Simulation summary

Q: What does r²SCAN give for orthorhombic Y2RhB6 (space group Pbam, No. 55)?
A: The bare conduction-electron plasma energy Ep is 2.30 eV, the smallest eigenvalue of the unscreened plasma frequency tensor is 2.08 eV, the lowest plasmon energy is 19.26 eV, the absorptance averaged over the solar spectrum in the opaque limit is 54 %, the light transmittance τv of a 10 nm layer is 29 % and the spectral width of the hyperbolic regime is 0.00 eV.

Q: What does r²SCAN give for Zr2Ir3In2 (space group R-3m)?
A: The bare conduction-electron plasma energy Ep is 3.71 eV, the smallest eigenvalue of the unscreened plasma frequency tensor is 3.47 eV, the lowest plasmon energy is 13.06 eV, the absorptance averaged over the solar spectrum in the opaque limit is 50 %, the light transmittance τv of a 10 nm layer is 26 % and the spectral width of the hyperbolic regime is 0.00 eV.

Q: What does r²SCAN give for inverse Heusler Mn2CoSi?
A: The bare conduction-electron plasma energy Ep is 2.99 eV, the lowest plasmon energy is 21.09 eV, the absorptance averaged over the solar spectrum in the opaque limit is 50 %, the light transmittance τv of a 10 nm layer is 19 % and the avg. Im ε_inter for λ from 800 to 2500 nm is 15.

Q: What does r²SCAN give for orthorhombic ordered Hf0.5Zr0.5B2 (space group Immm, No. 71)?
A: The bare conduction-electron plasma energy Ep is 4.67 eV, the smallest eigenvalue of the unscreened plasma frequency tensor is 4.53 eV, the lowest plasmon energy is 21.47 eV, the absorptance averaged over the solar spectrum in the opaque limit is 45 %, the light transmittance τv of a 10 nm layer is 22 % and the spectral width of the hyperbolic regime is 0.00 eV.

Q: What does r²SCAN give for tetragonal La2Cu4GaSn3 (space group P-4m2, No. 115)?
A: The bare conduction-electron plasma energy Ep is 4.71 eV, the smallest eigenvalue of the unscreened plasma frequency tensor is 3.87 eV, the lowest plasmon energy is 13.14 eV, the localised surface plasmon Q factor (−ε1/ε2) for 633 nm light is 0.02, the absorptance averaged over the solar spectrum in the opaque limit is 43 % and the light transmittance τv of a 10 nm layer is 27 %.

Q: What does r²SCAN give for rhombohedral SrPdPtIn (space group R3m, No. 160)?
A: The bare conduction-electron plasma energy Ep is 5.28 eV, the smallest eigenvalue of the unscreened plasma frequency tensor is 3.08 eV, the lowest plasmon energy is 9.98 eV, the localised surface plasmon Q factor (−ε1/ε2) for 633 nm light is 0.76 and the absorptance averaged over the solar spectrum in the opaque limit is 37 %.

Q: What does r²SCAN give for La3Ni2Cu3 (space group Cmcm)?
A: The bare conduction-electron plasma energy Ep is 2.72 eV, the smallest eigenvalue of the unscreened plasma frequency tensor is 2.18 eV, the lowest plasmon energy is 11.29 eV, the localised surface plasmon Q factor (−ε1/ε2) for 633 nm light is 0.26, the absorptance averaged over the solar spectrum in the opaque limit is 39 % and the light transmittance τv of a 10 nm layer is 25 %.

Task: estimate the r2SCAN+rVV10 result for tetragonal AgTe2Se (space group I4mm, No. 107).
Answer: bare conduction-electron plasma energy Ep 5.52 eV, smallest eigenvalue of the unscreened plasma frequency tensor 2.74 eV, lowest plasmon energy 16.49 eV, localised surface plasmon Q factor (−ε1/ε2) for 633 nm light 0.26, absorptance averaged over the solar spectrum in the opaque limit 23 % and light transmittance τv of a 10 nm layer 16 %

Task: estimate the r²SCAN result for orthorhombic Ca2IrPdSn4 (space group Amm2, No. 38).
Answer: bare conduction-electron plasma energy Ep 4.25 eV, smallest eigenvalue of the unscreened plasma frequency tensor 3.82 eV, lowest plasmon energy 13.50 eV, absorptance averaged over the solar spectrum in the opaque limit 45 %, light transmittance τv of a 10 nm layer 30 % and spectral width of the hyperbolic regime 0.00 eV

Task: estimate the r²SCAN result for Sc2Mg2Rh (space group I4/mmm).
Answer: bare conduction-electron plasma energy Ep 3.98 eV, smallest eigenvalue of the unscreened plasma frequency tensor 2.99 eV, lowest plasmon energy 11.63 eV, localised surface plasmon Q factor (−ε1/ε2) for 633 nm light 0.36, absorptance averaged over the solar spectrum in the opaque limit 39 % and light transmittance τv of a 10 nm layer 30 %

Q: What does r2SCAN+rVV10 give for LaYAu2Bi4 (space group P4mm)?
A: The bare conduction-electron plasma energy Ep is 4.39 eV, the smallest eigenvalue of the unscreened plasma frequency tensor is 2.96 eV, the lowest plasmon energy is 12.27 eV, the localised surface plasmon Q factor (−ε1/ε2) for 633 nm light is 0.19, the absorptance averaged over the solar spectrum in the opaque limit is 37 % and the light transmittance τv of a 10 nm layer is 18 %.

Task: estimate the r²SCAN result for tetragonal Y2Al (space group I4/mmm, No. 139).
Answer: bare conduction-electron plasma energy Ep 3.18 eV, smallest eigenvalue of the unscreened plasma frequency tensor 2.40 eV, lowest plasmon energy 12.50 eV, localised surface plasmon Q factor (−ε1/ε2) for 633 nm light 0.15, absorptance averaged over the solar spectrum in the opaque limit 43 % and light transmittance τv of a 10 nm layer 30 %

Task: estimate the r2SCAN+rVV10 result for monoclinic Cu2Se (space group C2/m, No. 12).
Answer: bare conduction-electron plasma energy Ep 1.84 eV, smallest eigenvalue of the unscreened plasma frequency tensor 1.16 eV, lowest plasmon energy 16.95 eV, absorptance averaged over the solar spectrum in the opaque limit 61 %, light transmittance τv of a 10 nm layer 33 % and spectral width of the hyperbolic regime 0.11 eV

Q: What does r²SCAN give for orthorhombic Zr2NbAl (space group Cmcm, No. 63)?
A: The bare conduction-electron plasma energy Ep is 3.02 eV, the smallest eigenvalue of the unscreened plasma frequency tensor is 2.81 eV, the lowest plasmon energy is 17.22 eV, the absorptance averaged over the solar spectrum in the opaque limit is 41 %, the light transmittance τv of a 10 nm layer is 19 % and the spectral width of the hyperbolic regime is 0.00 eV.

Task: estimate the r²SCAN result for monoclinic SrPt2Al3 (space group C2/m, No. 12).
Answer: bare conduction-electron plasma energy Ep 3.92 eV, smallest eigenvalue of the unscreened plasma frequency tensor 2.45 eV, lowest plasmon energy 14.77 eV, localised surface plasmon Q factor (−ε1/ε2) for 633 nm light 0.99, absorptance averaged over the solar spectrum in the opaque limit 32 % and light transmittance τv of a 10 nm layer 40 %

Q: What does r²SCAN give for tetragonal Ac3V2N6 (space group I4/mmm, No. 139)?
A: The bare conduction-electron plasma energy Ep is 2.52 eV, the smallest eigenvalue of the unscreened plasma frequency tensor is 0.44 eV, the lowest plasmon energy is 0.92 eV, the spectral width of the transmission window above the plasmon is 0.24 eV, the absorptance averaged over the solar spectrum in the opaque limit is 65 % and the light transmittance τv of a 10 nm layer is 45 %.